First-principles data

r²SCAN+U predicts that SrCaVF6 (P-31c) has an elastic constant C<sub>11</sub> of 99.2 GPa, an elastic constant C<sub>12</sub> of 57.9 GPa, an elastic constant C<sub>13</sub> of 55.0 GPa, an elastic constant C<sub>33</sub> of 62.1 GPa, an elastic constant C<sub>44</sub> of 36.9 GPa and an elastic constant C<sub>15</sub> of 5.1 GPa.
r2SCAN predicts that W2Mo9 (C2/m) has an elastic constant C<sub>46</sub> of -0.3 GPa.
r2SCAN predicts that triclinic CuTa<sub>2</sub>O<sub>6</sub> (P-1) has an elastic constant C<sub>45</sub> of 14.6 GPa, an elastic constant C<sub>46</sub> of 5.1 GPa and an elastic constant C<sub>56</sub> of 13.6 GPa.
r2SCAN gives La2PdPtO6 (C2/m) an elastic constant C<sub>46</sub> of -9.7 GPa.